{"compound": "MgSiS3", "space_group": "C2/c", "method": "PBEsol", "electron effective mass [m₀]": 0.43}
{"compound": "Na2NiO3 (sodium nickel oxide)", "space_group": "Fddd", "method": "r²SCAN+U", "electron effective mass [m₀]": 3.60}
{"compound": "hexaiodobenzene (C6I6)", "method": "optB88-vdW", "electron effective mass [m₀]": 0.68}
{"compound": "Ce3AgSiS7", "space_group": "P6_3", "method": "HSE06", "electron effective mass [m₀]": 1.00}
{"compound": "BaAg2SnSeS3", "space_group": "P1", "method": "r²SCAN+rVV10", "electron effective mass [m₀]": 0.30}
{"compound": "C2H2Cs2N10", "space_group": "P2_12_12_1", "method": "r²SCAN+rVV10", "electron effective mass [m₀]": 6.50}
{"compound": "Ga5Al2As4Sb3", "space_group": "R3m", "method": "HSE06", "remark": "doubtful: the gap is so narrow that the bands may be inverted", "electron effective mass [m₀]": 0.06}
{"compound": "Na8As2Se", "space_group": "C2/m", "method": "r²SCAN+rVV10", "electron effective mass [m₀]": 0.14}
{"compound": "MoMnF5 (molybdenum manganese fluoride)", "space_group": "C2/c", "method": "r²SCAN", "electron effective mass [m₀]": 1.52}
{"compound": "Rb2AuF5 (rubidium gold fluoride)", "space_group": "P4/mmm", "method": "r²SCAN", "electron effective mass [m₀]": 2.50}
{"compound": "ZnMnSi4O10", "space_group": "P4/ncc", "method": "r²SCAN+U", "electron effective mass [m₀]": 0.56}
{"compound": "KBr2Cl", "space_group": "Cm", "method": "r²SCAN+rVV10", "electron effective mass [m₀]": 1.00}